Computed values

[r²SCAN] CuCrHfS4 (space group No. 8): absolute local spin moment on Cr including SOC = 2.73 μ_B
[r²SCAN] Sc4Rh2PdZn (space group R-3m): E_form = -0.84 eV/atom
[r²SCAN] FrSb(PO4)2 (space group No. 147): m_e* = 1.10 m_0
[r²SCAN+rVV10] SrLa2YSe4 (space group No. 10): C46 = 26.4 GPa